First-principles data

r2SCAN meta-GGA gives YMg$_2$Zn (space group F$\bar{4}$3m) an energy above hull of 53 meV/atom, a cohesive energy of 2.44 eV/atom, a states at Fermi level of 0.39 per eV per atom, an unenhanced Sommerfeld coefficient of 3.72 mJ/(mol K²) and a density of 3.89 g/cm³.
r2SCAN meta-GGA predicts that Ti$_6$IrN$_4$ (space group Cmcm) has an energy above hull of 29 meV/atom, a cohesive energy of 6.59 eV/atom, a states at Fermi level of 0.49 per eV per atom, an unenhanced Sommerfeld coefficient of 12.9 mJ/(mol K²), a density of 7.15 g/cm³ and a formation energy with spin-orbit coupling of -1.641 eV/atom.
r2SCAN meta-GGA predicts that Hf$_6$Co$_5$Ni (space group Immm) has an energy above hull of 34 meV/atom, a cohesive energy of 5.93 eV/atom, a states at Fermi level of 0.52 per eV per atom, an unenhanced Sommerfeld coefficient of 14.8 mJ/(mol K²), a density of 12.4 g/cm³ and a formation energy with spin-orbit coupling of -0.403 eV/atom.
r2SCAN meta-GGA gives BaCu3S3 (space group Pm-3n) an energy above hull of 0.0 meV/atom, a cohesive energy of 4.14 eV/atom, a states at Fermi level of 0.29 per eV per atom, an unenhanced Sommerfeld coefficient of 4.83 mJ/(mol K²) and a density of 5.21 g/cm³.
r2SCAN meta-GGA predicts that BaFeNiP$_2$ (space group I$\bar{4}$m2) has an energy above hull of 0.0 meV/atom, a cohesive energy of 4.50 eV/atom, a states at Fermi level of 0.49 per eV per atom, an unenhanced Sommerfeld coefficient of 5.80 mJ/(mol K²) and a density of 5.59 g/cm³.
r2SCAN meta-GGA gives BaCa2Ag9 (space group R-3m) an energy above hull of 16 meV/atom, a cohesive energy of 2.89 eV/atom, a states at Fermi level of 0.35 per eV per atom, an unenhanced Sommerfeld coefficient of 9.8 mJ/(mol K²) and a density of 7.38 g/cm³.
r2SCAN meta-GGA predicts that LaYAgSn (space group F$\bar{4}$3m) has an energy above hull of 103 meV/atom, a cohesive energy of 4.12 eV/atom, a states at Fermi level of 0.55 per eV per atom, an unenhanced Sommerfeld coefficient of 5.24 mJ/(mol K²), a density of 6.88 g/cm³ and a formation energy with spin-orbit coupling of -0.576 eV/atom.
r2SCAN meta-GGA predicts that BaPtZnGe$_2$ (space group I$\bar{4}$m2) has an energy above hull of 81 meV/atom, a cohesive energy of 3.98 eV/atom, a states at Fermi level of 0.38 per eV per atom, an unenhanced Sommerfeld coefficient of 4.50 mJ/(mol K²), a density of 8.38 g/cm³ and a formation energy with spin-orbit coupling of -0.582 eV/atom.
r2SCAN meta-GGA gives Y$_2$NiAuAl$_4$ (space group Amm2) an energy above hull of 33 meV/atom, a cohesive energy of 4.53 eV/atom, a states at Fermi level of 0.22 per eV per atom, an unenhanced Sommerfeld coefficient of 4.08 mJ/(mol K²), a density of 6.04 g/cm³ and a formation energy with spin-orbit coupling of -0.708 eV/atom.
r2SCAN meta-GGA gives CaLa2Au (space group Cmcm) an energy above hull of 65 meV/atom, a cohesive energy of 3.76 eV/atom, a states at Fermi level of 0.94 per eV per atom, an unenhanced Sommerfeld coefficient of 8.88 mJ/(mol K²), a density of 6.51 g/cm³ and a formation energy with spin-orbit coupling of -0.437 eV/atom.
r2SCAN meta-GGA gives Sc$_2$Mo$_2$C$_3$ (space group C2/m) an energy above hull of 48 meV/atom, a cohesive energy of 6.50 eV/atom, a states at Fermi level of 0.26 per eV per atom, an unenhanced Sommerfeld coefficient of 4.27 mJ/(mol K²) and a density of 5.77 g/cm³.
r2SCAN meta-GGA gives Au4In3Sb (space group Pmm2) an energy above hull of 34 meV/atom, a cohesive energy of 3.12 eV/atom, a states at Fermi level of 0.32 per eV per atom, an unenhanced Sommerfeld coefficient of 6.16 mJ/(mol K²), a density of 12.08 g/cm³ and a formation energy with spin-orbit coupling of -0.192 eV/atom.
r2SCAN meta-GGA gives Sr$_5$Cu$_4$ (space group P6$_3$/mcm) an energy above hull of 207 meV/atom, a cohesive energy of 2.59 eV/atom, a states at Fermi level of 0.73 per eV per atom, an unenhanced Sommerfeld coefficient of 15.57 mJ/(mol K²) and a density of 4.13 g/cm³.
r2SCAN meta-GGA gives La2NiRh3 (space group R-3m) an energy above hull of 0.0 meV/atom, a cohesive energy of 5.46 eV/atom, a states at Fermi level of 0.52 per eV per atom, an unenhanced Sommerfeld coefficient of 7.32 mJ/(mol K²) and a density of 9.91 g/cm³.
r²SCAN+U predicts that MnPtO$_4$ (space group Cmmm) has an energy above hull of 20 meV/atom, a states at Fermi level of 0.19 per eV per atom, an unenhanced Sommerfeld coefficient of 2.70 mJ/(mol K²), a density of 8.56 g/cm³ and a formation energy with spin-orbit coupling of -1.278 eV/atom.
r2SCAN meta-GGA predicts that HfPd$_{14}$In (space group P4/mmm) has an energy above hull of 28 meV/atom, a cohesive energy of 4.49 eV/atom, a states at Fermi level of 0.84 per eV per atom, an unenhanced Sommerfeld coefficient of 31.5 mJ/(mol K²), a density of 12 g/cm³ and a formation energy with spin-orbit coupling of -0.355 eV/atom.